Simulation summary

[HSE06+D3] orthorhombic SeO₂ in Pmc2₁, +1% biaxial strain in the (010) plane (remark: doubtful: two programs disagree under rev-vdW-DF2): unit-cell parameter c = 7.881 Å
[r²SCAN] tetragonal In₃CdBa in I4̄m2, -2% uniaxial strain along [100]: unit-cell parameter c = 12.45 Å, density ρ = 6.778 g/cc, mean nearest-neighbour (NN) spacing = 3.059 Å, smallest first-neighbour distance of barium = 3.705 Å, longest Ba bond length in the first coordination shell = 3.974 Å, ⟨ε_⊥⟩ = 0.464 %
[GGA-PBEsol] RbLi2Bi in R-3m (remark: doubtful): unit-cell parameter c = 18.15 Å
[HSE] BeO in P42/mnm, -3% uniaxial strain along [100]: unit-cell parameter c = 2.692 Å, density ρ = 2.975 g/cc, mean nearest-neighbour (NN) spacing = 1.610 Å, smallest first-neighbour distance of oxygen = 1.610 Å, longest O bond length in the first coordination shell = 1.666 Å, ⟨ε_⊥⟩ = 0.748 %; vs experiment: unstrained BeO (β, P42/mnm): a = 4.75, c = 2.74 Å; unstrained BeO (β, tetragonal, P42/mnm): density 2.69 g/cm³ (theoretical density, high-temperature phase)
[r²SCAN] Sr2PtAuGa12 in I4/mmm (remark: doubtful: two programs disagree under PBEsol): unit-cell parameter c = 16.12 Å
[r²SCAN] trigonal CdNaRbF₆ in P312 (remark: doubtful: two programs disagree under PBEsol): unit-cell parameter c = 5.872 Å, mean bond length between the Cd site and its 6 nearest neighbours = 2.053 Å
[r²SCAN] Cd2InSbO6 in R3 (remark: doubtful: two programs disagree under PBEsol): unit-cell parameter c = 14.11 Å
[r²SCAN] tetragonal Ag₅Ti₂ in I4/mmm, +1.5% uniaxial strain along [100]: unit-cell parameter c = 28.26 Å, density ρ = 8.726 g/cc, mean nearest-neighbour (NN) spacing = 2.869 Å, smallest first-neighbour distance of silver = 2.895 Å, longest Ag bond length in the first coordination shell = 2.942 Å, ⟨ε_⊥⟩ = -0.575 %
[r²SCAN] tetragonal Zn₂CuMgSe₄ in I4̄2m, -2% uniaxial strain along [100]: unit-cell parameter c = 11.62 Å, density ρ = 4.835 g/cc, mean nearest-neighbour (NN) spacing = 2.431 Å, smallest first-neighbour distance of copper = 2.398 Å, longest Cu bond length in the first coordination shell = 2.398 Å, ⟨ε_⊥⟩ = 0.911 %
[r²SCAN] Co2CuAl3 in P4/mmm, -0.75% biaxial strain in the (100) plane: unit-cell parameter c = 8.794 Å, density ρ = 6.216 g/cc, mean nearest-neighbour (NN) spacing = 2.458 Å, smallest first-neighbour distance of cobalt = 2.438 Å, longest Co bond length in the first coordination shell = 2.452 Å, lattice strain perpendicular to the (100) planes = 0.635 %
[r²SCAN] orthorhombic Ir₂Sc₃YMg₄ in Amm2, -1.5% biaxial strain in the (010) plane (remark: doubtful: two programs disagree under PBEsol): unit-cell parameter c = 21.01 Å
[r²SCAN] tetragonal Au₆TaMg in P4/mmm, +1.2% biaxial strain in the (100) plane: unit-cell parameter c = 8.486 Å, density ρ = 16.35 g/cc, mean nearest-neighbour (NN) spacing = 2.882 Å, smallest first-neighbour distance of gold = 2.882 Å, longest Au bond length in the first coordination shell = 2.998 Å, lattice strain perpendicular to the (100) planes = -2.057 %